Formula; Symmetry; Theory; Result
hexagonal Ta2Nb2CrN5 (tantalum niobium chromium nitride); P-6m2, #187; DFT-r2SCAN; unit cell volume (10 atoms) 104.0 Å³
tetragonal Pb2Ca2SbBiS; I4mm, #107; rSCAN; "unit cell volume (14 atoms) 453.2 Å³; volume per atom 32.37 Å³"
monoclinic intermetallic CeSnBi2; C2/m, #12; PET-OMat-S (machine-learned potential); "unit cell volume 232.6 Å³; number of formula units Z 2"
K2UO2Se2; C2/m; DFT-r2SCAN; "unit cell volume 348.6 Å³; number of atoms in the cell 14"
orthorhombic CsDyZnTe3 (cesium dysprosium zinc telluride); Cmcm, #63; optB88-vdW; unit cell volume (24 atoms) 861.8 Å³
RbNa3TiS4; P-43m; DFT-HSE06; unit cell volume (9 atoms) 295.7 Å³
monoclinic ZrHfAg2Y2S8; C2/m, #12; DFT-PBEsol; "unit cell volume 633.5 Å³; number of formula units Z 2"
hexagonal intermetallic NiSn; P6_3/mmc, #194; DFT-r2SCAN; unit cell volume (4 atoms) 68.00 Å³